{"compound": "BiCoY₄", "space_group": "C2/c", "method": "DFT-r2SCAN", "site-averaged Co spin moment ms in atom-centred spheres [μ_B]": 1.20}